Computed values

r2SCAN meta-GGA predicts that Pt6GaSn in I-42m has a theoretical electronic band gap E_g with SOC included of 0.00 eV.
DFT (PBEsol) gives chalcopyrite CdGeP2 in I-42d (+2.4% biaxial strain in the (110) plane) a theoretical lowest direct band-gap energy E_dir of 0.613 eV. Experiment gives unstrained CdGeP2 (I-42d) a band gap of 1.8 eV (0 K).
r2SCAN meta-GGA gives Sr2InGeS5 in Cmc2_1, #36 an elastic tensor component C44 of 22.6 GPa, an elastic tensor component C55 of 31.7 GPa and an elastic tensor component C66 of 33.0 GPa.
r2SCAN+rVV10 predicts that TiIrSe4 in C2/m, #12 has a volume of 21.2 Å3/atom.
HSE06 + spin-orbit coupling predicts that conduction electrons in Li2Si in R-3m, #166 has a maximum power factor per unit relaxation time (PF/τ) at 300 K of 0.24 ×10¹⁰ W/(m K² s), a maximum power factor per unit relaxation time (PF/τ) at 600 K of 0.99 ×10¹⁰ W/(m K² s) and a maximum power factor per unit relaxation time (PF/τ) at 900 K of 2.1 ×10¹⁰ W/(m K² s).
HSE06 hybrid DFT predicts that MgGe2Se3 in Immm, #71 has a theoretical band gap of 0.91 eV.
r2SCAN+U gives Li8FeO6 in P-1 an energy separation to the next valence band of the same spin of 0.05 eV.
r2SCAN+rVV10 gives Cs2LiCmAt6 in Fm-3m a mean atoms-in-molecules (AIM) basin volume for Cs of 44.4 Å³, a mean atoms-in-molecules (AIM) basin volume for Li of 4.2 Å³, an average Bader volume of Cm of 22.0 Å³ and a mean atoms-in-molecules (AIM) basin volume for At of 57.8 Å³.
r2SCAN meta-GGA gives RhAsTe in P2_13, #198 a vibrational free energy at 50 K of 33 meV atom⁻¹, a vibrational free energy at 100 K of 30 meV atom⁻¹, a vibrational free energy at 200 K of 14 meV atom⁻¹, a vibrational free energy at 298 K of -13 meV atom⁻¹, a vibrational free energy at 600 K of -139 meV atom⁻¹ and a vibrational free energy at 1000 K of -365 meV atom⁻¹.
r2SCAN meta-GGA gives NaAlSeS in Cc, #9 an absolute value of the nuclear quadrupole coupling constant of aluminum of 4.17 MHz, an Al NQR frequency ν_NQR (highest line) of 1.25 MHz, a Se-site V_zz of 14.5 ×10²¹ V/m², a (V_xx − V_yy)/V_zz at the Se site of 0.82, a S-site V_zz of 6.36 ×10²¹ V/m² and a (V_xx − V_yy)/V_zz at the S site of 0.75.
r2SCAN meta-GGA gives the (201) surface of Ag8PbMg16CdGa6S32 in P-42m a surface energy γ of 0.61 J/m^2.
r2SCAN+rVV10 predicts that HgSnCl2 in R-3m has an electron effective mass m* of 0.47 m₀.